Simulation summary

With r2SCAN, we obtain for Ce₄Os₃ [C2/m, no. 12] a cell volume V of 619.4 Å³, a number of formula units Z of 4 and a volume per atom of 22.12 Å³.
With PBE, we obtain for La3Ir4Si3 [Cmcm] a cell volume V of 829.2 Å³ and a number of formula units Z of 4.
With r2SCAN, we obtain for RbFe₂O₄ [P6₃22, no. 182] a cell volume V (Z = 2) of 237.9 Å³.
With SevenNet-0 (machine-learned potential), we obtain for MgHfF₆ [C2/m, no. 12] (remark: doubtful) a cell volume V of 257.1 Å³ and a number of formula units Z of 2.